First-principles data

At the SCAN level, triclinic In4S4SeTe in P1 shows a conventional cell volume (10 atoms) of 243.9 Å³ and a volume per atom of 24.39 Å³.

According to PBE, monoclinic lanthanum cobalt manganite has a conventional cell volume (20 atoms) of 238.8 Å³.